With GFN1-xTB (tight binding), we obtain for Ga₃AlP₄ (gallium aluminum phosphide) [R3m] a cell volume (hexagonal axes) of 533.0 Å³ and a number of formula units Z of 3.
With r2SCAN meta-GGA, we obtain for Cd4Mg2STe5 [P3m1] a unit-cell volume (12 atoms) of 394.6 Å³.
Calculations on Al [Fm3̄m] with DFT (PBE) yield a conventional cell volume (4 atoms) of 65.98 Å³ and a volume per atom of 16.50 Å³.
Calculations on RuO₂ (ruthenium oxide) [Pa3̄] with r2SCAN meta-GGA yield a unit cell volume of 113.7 Å³, a number of atoms in the cell of 12 and a volume per atom of 9.471 Å³.